Within r2SCAN with HSE06's shift, amorphous Si79H21 at 2.302 g/cm³ (remark: a learned potential made the glass; this method failed a lab check: refractive index) is found to have a n(633 nm) of 4.031.
Within r2SCAN with HSE06's shift, amorphous In27.5Zn11.9Ga3O57.6 (remark: a learned potential made the glass) is found to have a n(633 nm) of 2.140.